Simulation summary

According to DFT-PBEsol, TaPt in #129 ((100) biaxial strain, ε = +1.5%) has an atomic volume of 17 Å³/atom.
According to DFT (LDA), MoCu in #123 has an atomic volume of 13 Å³/atom.
At the DFT-HSE06 level, the (21-30) face of BaBPO5 in #152 (outermost layer O, subsurface a half-occupied layer of O, BaP (out of Ba2BP2O2), O (out of 3 O), O (out of BO2), O, a half-occupied layer of O, BaBP (out of Ba2BP2O2), BO2, O, 3 O, O, BO (out of BO2) and BaP, from the bulk band edges) shows a surface ionization potential of 7.9 eV.
According to r²SCAN+rVV10, antiperovskite Ce3InC has a formation energy from the elements of -0.4 eV atom⁻¹.
According to DFT-HSE06, Eu2PtCuAl4 in #38 has a computed band gap of 0.0 eV.
According to r²SCAN+rVV10 with HSE06 band edges, oxygen on the antimony site in anti-Ruddlesden-Popper Ca4Sb2O in #139 (under the most favorable growth conditions for the defect) has an E_form (E_F at midgap) of 1.89 eV.
At the DFT-r2SCAN level, Y2Mg2Cu in #72 shows an interband ε_2 at 3 eV of 9.0 and an interband ε_2 at 5 eV of 3.9.
According to r²SCAN+rVV10 shifted to the HSE06 gap, RbAlP2S7 in #5 has a photon energy hν at the 1 per micron onset of direct absorption of 3.79 eV, a computed energy difference ΔE (absorption onset minus band gap) of 0.10 eV, a photon energy hν at the 10 per micron onset of direct absorption of 4.01 eV, a direct contribution to the absorption coefficient at 589 nm of 0.00 per μm and an ideal solar conversion efficiency of a 0.5 micron thick PV cell without phonon-assisted absorption of 0.4 %.